Computed values

a-Si₂₄.₁O₆₂Sr₁₃.₉
functional: r²SCAN+rVV10
remark: a learned potential made the glass
S_vib at room temperature: 2.20 k_B per atom
zero-point energy: 87.8 meV atom⁻¹